Calculations on Bi₇MoSi₈O₂₈ [P1] with r2SCAN yield a conventional cell volume of 583.9 Å³ and a number of atoms in the cell of 44.
Calculations on cristobalite-type boron arsenate [I4̄] with PBE+D3 yield a conventional cell volume (12 atoms) of 139.3 Å³.
Calculations on CsClF₂ [R3̄m] with MS1 yield a conventional cell volume (hexagonal axes, Z = 3) of 372.6 Å³ and a volume per atom of 31.05 Å³.
With PBE, we obtain for LuSi [Pnma] a conventional cell volume (8 atoms) of 160.2 Å³ and a volume per atom of 20.02 Å³.
With MACE-MPA-0 (machine-learned potential), we obtain for Ba3Mg2 [P4/mmm] a conventional cell volume (10 atoms) of 450.5 Å³ and a volume per atom of 45.05 Å³.
Calculations on C₈H₈CuN₁₀O₄ [P2₁/c] with r²SCAN+rVV10 yield a conventional cell volume of 626.8 Å³, a number of formula units Z of 2 and a volume per atom of 10.11 Å³.
With r²SCAN+rVV10, we obtain for Mo₂SbS₂ [P2₁/m] a conventional cell volume (10 atoms) of 188.8 Å³.
With LDA, we obtain for KTlPb₂Cl₆ [R3] (remark: doubtful: it relaxed to a cell whose proportions differ from the given one's by over 8%) a conventional cell volume (hexagonal axes, 30 atoms) of 897.1 Å³.
Calculations on Ni₃AuCu₂Sn₂ [Amm2] with SevenNet-l3i5 (machine-learned potential) yield a conventional cell volume (16 atoms) of 232.8 Å³ and a volume per atom of 14.55 Å³.
Calculations on Rb₂AgInBr₄ [P2/m] with MACE-MPA-0 (machine-learned potential) yield a conventional cell volume (Z = 1) of 305.6 Å³.
With MACE-MPA-0 (machine-learned potential), we obtain for MgLuCu2 [Fm-3m] a conventional cell volume (16 atoms) of 284.7 Å³.
With r2SCAN, we obtain for LiSrYMg₃N₄ [P3m1] a conventional cell volume (Z = 1) of 131.9 Å³.
Calculations on Sr₄SeS₃ [C2/m] with r²SCAN+rVV10 yield a conventional cell volume of 447.8 Å³ and a number of formula units Z of 2.
Calculations on Mg2SnO4 [Cmc21] with HSE06 yield a conventional cell volume (28 atoms) of 298.3 Å³ and a volume per atom of 10.65 Å³.
With r2SCAN, we obtain for Y2NiAs2 [P63/mmc] a conventional cell volume of 206.3 Å³, a number of formula units Z of 2 and a volume per atom of 20.63 Å³.
With r2SCAN, we obtain for Cs₂TlMnCl₆ [Fm3̄m] a conventional cell volume of 1222 Å³, a number of formula units Z of 4 and a volume per atom of 30.54 Å³.